When LaSbS (P4/nmm, no. 129) is calculated with rev-vdW-DF2, the calculated energy band gap is 0.00 eV.
We ran HSE03 on RuTe$_{5}$ (Cmmm, no. 65) and found that its calculated energy band gap is 0.00 eV.
We ran HSE06+D3 on Be$_{2}$TeSe (R3m, no. 160) and found that its calculated energy band gap is 2.34 eV.
We ran HSE06 on Ag$_{2}$S (P4/nmm, no. 129) and found that its calculated energy band gap is 1.17 eV. As measured, Ag2S (P21/c) has a band gap of 1.14 eV.
We ran PBEsol-1/2 on Zn$_{2}$MoO$_{4}$(SeO$_{3}$) (P2$_{1}$, no. 4) (on the r2SCAN structure) and found that its calculated energy band gap is 4.55 eV.
When Y$_{2}$Zn$_{3}$Al (Cm, no. 8) is calculated with HSE06, the calculated energy band gap is 0.00 eV.
We ran HSE06 on the random-alloy phase of ZnSiAs$_{1.781}$P$_{0.219}$ (I$\bar{4}$2d, no. 122) and found that its calculated energy band gap is 1.76 eV.
We ran HSE06 on triclinic C12H12AgN3O3S (P-1) and found that its calculated energy band gap is 4.15 eV.
When TlAcOBr$_{2}$ (P4/nmm, no. 129) is calculated with HSE06, the calculated energy band gap is 2.76 eV.
When MnRuIrGe (F$\bar{4}$3m, no. 216) is calculated with HSE06, the calculated energy band gap is 0.00 eV.
We ran GW (G0W0 from PBEsol) on TiSiC2 (P63mc) and found that its calculated energy band gap is 1.68 eV.
We ran r2SCAN+D3(BJ)-ATM on MgAg$_{2}$SnS$_{4}$ (P$\bar{4}$2m, no. 111) (-1% biaxial strain in the (001) plane) and found that its calculated energy band gap is 0.98 eV.
When Ca$_{3}$Ga$_{3}$SbSi$_{2}$O$_{14}$ (P321, no. 150) is calculated with HSE06, the calculated energy band gap is 5.51 eV.
We ran optB88-vdW on COS (R3m, no. 160) (at 4.5 GPa) and found that its calculated energy band gap is 3.91 eV.
When Ba$_{4}$B$_{11}$O$_{20}$F (Cmc2$_{1}$, no. 36) is calculated with revPBE, the calculated energy band gap is 5.00 eV.
We ran HSE06 on Be$_{2}$Si$_{2}$SbAs$_{3}$ (Pmma, no. 51) and found that its calculated energy band gap is 0.19 eV.
When KLiSnSe$_{2}$ (C2/m, no. 12) is calculated with r2SCAN+rVV10, the calculated energy band gap is 1.26 eV.
When Cu$_{3}$Cd$_{2}$In$_{3}$Si$_{4}$S$_{16}$ (P$\bar{4}$, no. 81) is calculated with DD-r2SCANH with spin-orbit coupling, the calculated energy band gap is 2.98 eV.
We ran r2SCAN on Mo$_{3}$N$_{4}$ (P4/mmm, no. 123) and found that its calculated energy band gap is 0.00 eV.
We ran HSE06 on Sr$_{2}$AgRhO$_{6}$ (P2$_{1}$/c, no. 14) and found that its calculated energy band gap is 0.00 eV.
We ran rVV10 on C$_{8}$H$_{4}$N$_{2}$ (P2$_{1}$/c, no. 14) (at 1 GPa) and found that its calculated energy band gap is 2.94 eV.
When Zn4SiGe3O12 (Cm) (+3% biaxial strain in the (010) plane, other dimensions held) is calculated with HSE06, the calculated energy band gap is 4.69 eV.
We ran PBEsol on KRb3I4Br2Cl2 (P1) and found that its calculated energy band gap is 1.97 eV.
When CuNiSbS$_{4}$ (Imma, no. 74) is calculated with r2SCAN, the calculated energy band gap is 0.12 eV.